formula; space group; method; result
Sn2RhMg8; Immm, no. 71; r2SCAN; "interband part of Im ε(ω) at a photon energy of 0.5 eV 46; interband part of Im ε(ω) at a photon energy of 0.75 eV 22; interband part of Im ε(ω) at a photon energy of 1 eV 20; interband part of Im ε(ω) at a photon energy of 1.25 eV 24; interband part of Im ε(ω) at a photon energy of 1.5 eV 33; interband part of Im ε(ω) at a photon energy of 2 eV 35"
Hf3In; I4/mmm; r2SCAN; "interband part of Im ε(ω) at a photon energy of 0.5 eV 45; interband part of Im ε(ω) at a photon energy of 0.75 eV 47; interband part of Im ε(ω) at a photon energy of 1 eV 39; interband part of Im ε(ω) at a photon energy of 1.25 eV 31; interband part of Im ε(ω) at a photon energy of 1.5 eV 28; interband part of Im ε(ω) at a photon energy of 2 eV 20"
Sn3ZnBa2; Fmmm, no. 69; r2SCAN; "interband part of Im ε(ω) at a photon energy of 0.5 eV 19; interband part of Im ε(ω) at a photon energy of 0.75 eV 15; interband part of Im ε(ω) at a photon energy of 1 eV 14; interband part of Im ε(ω) at a photon energy of 1.25 eV 14; interband part of Im ε(ω) at a photon energy of 1.5 eV 14; interband part of Im ε(ω) at a photon energy of 2 eV 19"
Sm7Li8Ge10; Cmmm, no. 65; r2SCAN; "interband part of Im ε(ω) at a photon energy of 0.5 eV 44; interband part of Im ε(ω) at a photon energy of 0.75 eV 22; interband part of Im ε(ω) at a photon energy of 1 eV 17; interband part of Im ε(ω) at a photon energy of 1.25 eV 15; interband part of Im ε(ω) at a photon energy of 1.5 eV 14; interband part of Im ε(ω) at a photon energy of 2 eV 17"
GdRh; Pm-3m; r2SCAN; "interband part of Im ε(ω) at a photon energy of 0.5 eV 93; interband part of Im ε(ω) at a photon energy of 0.75 eV 59; interband part of Im ε(ω) at a photon energy of 1 eV 35; interband part of Im ε(ω) at a photon energy of 1.25 eV 25; interband part of Im ε(ω) at a photon energy of 1.5 eV 19; interband part of Im ε(ω) at a photon energy of 2 eV 11"
Ga2RhTi2; P4/mbm, no. 127; r2SCAN; "interband part of Im ε(ω) at a photon energy of 0.5 eV 35; interband part of Im ε(ω) at a photon energy of 0.75 eV 31; interband part of Im ε(ω) at a photon energy of 1 eV 37; interband part of Im ε(ω) at a photon energy of 1.25 eV 31; interband part of Im ε(ω) at a photon energy of 1.5 eV 25; interband part of Im ε(ω) at a photon energy of 2 eV 29"
LaScAgAl; F-43m; r2SCAN; "interband part of Im ε(ω) at a photon energy of 0.5 eV 49; interband part of Im ε(ω) at a photon energy of 0.75 eV 49; interband part of Im ε(ω) at a photon energy of 1 eV 30; interband part of Im ε(ω) at a photon energy of 1.25 eV 25; interband part of Im ε(ω) at a photon energy of 1.5 eV 21; interband part of Im ε(ω) at a photon energy of 2 eV 12"
Y5As4Te; Immm, no. 71; r²SCAN+rVV10; "interband part of Im ε(ω) at a photon energy of 3 eV 9.8; interband part of Im ε(ω) at a photon energy of 5 eV 9.5"
Ir6ZrHf; P4/mmm, no. 123; r2SCAN; "interband part of Im ε(ω) at a photon energy of 0.5 eV 49; interband part of Im ε(ω) at a photon energy of 0.75 eV 33; interband part of Im ε(ω) at a photon energy of 1 eV 31; interband part of Im ε(ω) at a photon energy of 1.25 eV 43; interband part of Im ε(ω) at a photon energy of 1.5 eV 24; interband part of Im ε(ω) at a photon energy of 2 eV 21"
ZnAgPd3; C2/m, no. 12; r2SCAN; "interband part of Im ε(ω) at a photon energy of 0.5 eV 38; interband part of Im ε(ω) at a photon energy of 0.75 eV 26; interband part of Im ε(ω) at a photon energy of 1 eV 24; interband part of Im ε(ω) at a photon energy of 1.25 eV 24; interband part of Im ε(ω) at a photon energy of 1.5 eV 22; interband part of Im ε(ω) at a photon energy of 2 eV 17"
SnGaInCa; Pmmm, no. 47; r2SCAN; "interband part of Im ε(ω) at a photon energy of 0.5 eV 139; interband part of Im ε(ω) at a photon energy of 0.75 eV 55; interband part of Im ε(ω) at a photon energy of 1 eV 35; interband part of Im ε(ω) at a photon energy of 1.25 eV 31; interband part of Im ε(ω) at a photon energy of 1.5 eV 25; interband part of Im ε(ω) at a photon energy of 2 eV 17"
Ti3Zn4Ga2; C2/m; r2SCAN; "interband part of Im ε(ω) at a photon energy of 3 eV 12; interband part of Im ε(ω) at a photon energy of 5 eV 22"
Y8Ge3TeSe4; R-3m; r²SCAN+rVV10; "interband part of Im ε(ω) at a photon energy of 0.5 eV 7.5; interband part of Im ε(ω) at a photon energy of 0.75 eV 1.6; interband part of Im ε(ω) at a photon energy of 1 eV 3.2; interband part of Im ε(ω) at a photon energy of 1.25 eV 5.8; interband part of Im ε(ω) at a photon energy of 1.5 eV 8.0; interband part of Im ε(ω) at a photon energy of 2 eV 9.4"
CaCu2In9; I41/amd; r2SCAN; "interband part of Im ε(ω) at a photon energy of 3 eV 9.1; interband part of Im ε(ω) at a photon energy of 5 eV 2.3"
Sc2CuGa3; Fmmm; r2SCAN; "interband part of Im ε(ω) at a photon energy of 0.5 eV 43; interband part of Im ε(ω) at a photon energy of 0.75 eV 19; interband part of Im ε(ω) at a photon energy of 1 eV 16; interband part of Im ε(ω) at a photon energy of 1.25 eV 19; interband part of Im ε(ω) at a photon energy of 1.5 eV 19; interband part of Im ε(ω) at a photon energy of 2 eV 15"
lutetium tritelluride (LuTe3); Cmcm, no. 63; r²SCAN+rVV10; "interband part of Im ε(ω) at a photon energy of 0.5 eV 24; interband part of Im ε(ω) at a photon energy of 0.75 eV 32; interband part of Im ε(ω) at a photon energy of 1 eV 16; interband part of Im ε(ω) at a photon energy of 1.25 eV 7.3; interband part of Im ε(ω) at a photon energy of 1.5 eV 4.4; interband part of Im ε(ω) at a photon energy of 2 eV 2.1"
Ga2Nb4C; Fd-3m, no. 227; r2SCAN; "interband part of Im ε(ω) at a photon energy of 3 eV 18; interband part of Im ε(ω) at a photon energy of 5 eV 12"
Ta2CTeS; P3m1; r²SCAN+rVV10; "interband part of Im ε(ω) at a photon energy of 3 eV 14; interband part of Im ε(ω) at a photon energy of 5 eV 11"
Ga16Rh3La4; P4/mmm, no. 123; r2SCAN; "interband part of Im ε(ω) at a photon energy of 0.5 eV 32; interband part of Im ε(ω) at a photon energy of 0.75 eV 31; interband part of Im ε(ω) at a photon energy of 1 eV 35; interband part of Im ε(ω) at a photon energy of 1.25 eV 40; interband part of Im ε(ω) at a photon energy of 1.5 eV 42; interband part of Im ε(ω) at a photon energy of 2 eV 27"
Y2AuZn7; P-4m2; r2SCAN; "interband part of Im ε(ω) at a photon energy of 0.5 eV 89; interband part of Im ε(ω) at a photon energy of 0.75 eV 46; interband part of Im ε(ω) at a photon energy of 1 eV 29; interband part of Im ε(ω) at a photon energy of 1.25 eV 20; interband part of Im ε(ω) at a photon energy of 1.5 eV 12; interband part of Im ε(ω) at a photon energy of 2 eV 7.6"
Ga2InTe4; I-42m, no. 121; r²SCAN+rVV10; "interband part of Im ε(ω) at a photon energy of 3 eV 9.4; interband part of Im ε(ω) at a photon energy of 5 eV 11"
Ag2As2Se5; C2/m, no. 12; r²SCAN+rVV10; "interband part of Im ε(ω) at a photon energy of 3 eV 5.7; interband part of Im ε(ω) at a photon energy of 5 eV 7.2"
Ga4Pt3RhLa2; P-4m2, no. 115; r2SCAN; "interband part of Im ε(ω) at a photon energy of 3 eV 9.6; interband part of Im ε(ω) at a photon energy of 5 eV 7.8"
CaFe2Al2B; P4/mmm; r2SCAN; "interband part of Im ε(ω) at a photon energy of 0.5 eV 40; interband part of Im ε(ω) at a photon energy of 0.75 eV 33; interband part of Im ε(ω) at a photon energy of 1 eV 24; interband part of Im ε(ω) at a photon energy of 1.25 eV 20; interband part of Im ε(ω) at a photon energy of 1.5 eV 18; interband part of Im ε(ω) at a photon energy of 2 eV 13"
Ca3Mg2Al; P4/mmm; r2SCAN; "interband part of Im ε(ω) at a photon energy of 3 eV 6.7; interband part of Im ε(ω) at a photon energy of 5 eV 2.4"
Rh2NiTe2; Ibam, no. 72; r2SCAN; "interband part of Im ε(ω) at a photon energy of 3 eV 13; interband part of Im ε(ω) at a photon energy of 5 eV 6.6"
ZnNb4Ti; P4/mmm, no. 123; r2SCAN; "interband part of Im ε(ω) at a photon energy of 3 eV 18; interband part of Im ε(ω) at a photon energy of 5 eV 12"
La2Pt4Ge3P; Pm; r2SCAN; "interband part of Im ε(ω) at a photon energy of 3 eV 10; interband part of Im ε(ω) at a photon energy of 5 eV 8.1"
Bi4Sn3Ba2; P-1, no. 2; r²SCAN+rVV10; "interband part of Im ε(ω) at a photon energy of 3 eV 12; interband part of Im ε(ω) at a photon energy of 5 eV 5.4"
Li2Mg3Au2Cd; P-4m2; r2SCAN; "interband part of Im ε(ω) at a photon energy of 3 eV 9.9; interband part of Im ε(ω) at a photon energy of 5 eV 3.8"
Al8Mg3Ba3; Immm, no. 71; r2SCAN; "interband part of Im ε(ω) at a photon energy of 0.5 eV 42; interband part of Im ε(ω) at a photon energy of 0.75 eV 36; interband part of Im ε(ω) at a photon energy of 1 eV 25; interband part of Im ε(ω) at a photon energy of 1.25 eV 32; interband part of Im ε(ω) at a photon energy of 1.5 eV 31; interband part of Im ε(ω) at a photon energy of 2 eV 27"
NiVTi2; P4/mmm, no. 123; r2SCAN; "interband part of Im ε(ω) at a photon energy of 3 eV 21; interband part of Im ε(ω) at a photon energy of 5 eV 8.9"